DFT results

## SrPdTe [No. 109]
PBEsol results
conventional cell volume (Z = 4): 315.6 Å³

## NbSnS2Se2 [No. 12]
rVV10 results
unit-cell volume (Z = 2): 277.2 Å³

## AuZn3 [No. 221]
r2SCAN results
conventional cell volume: 59.42 Å³
number of formula units Z: 1
volume per atom: 14.85 Å³

## HfTa2TiO8 [No. 65]
PBE results
volume of the conventional unit cell: 286.8 Å³
number of atoms in the cell: 24

## MgZr4Ag [No. 123]
HSE06 results
unit cell volume: 135.8 Å³
number of atoms in the cell: 6

## BaZn2GeAl [No. 107]
LDA results
cell volume V: 205.7 Å³
number of atoms in the cell: 10

## CaAgP [P63/mmc]
r2SCAN results
cell volume V (6 atoms): 125.0 Å³
volume per atom: 20.83 Å³

## L12 FePd3 [No. 221]
PBEsol results
unit cell volume (Z = 1): 56.04 Å³

## Ba2CeGaS5 [Cmc21]
r2SCAN+rVV10 results
volume of the conventional unit cell (Z = 4): 968.8 Å³
volume per atom: 26.91 Å³

## Cd3Zn8 [No. 12]
HSE06 results
cell volume (22 atoms): 387.4 Å³

## PdPtS4 [No. 29]
PBEsol results
unit cell volume (Z = 4): 396.6 Å³
volume per atom: 16.53 Å³

## Hf2ZrTi2N5 [No. 44]
PBEsol results
volume of the unit cell: 213.7 Å³
number of formula units Z: 2
volume per atom: 10.69 Å³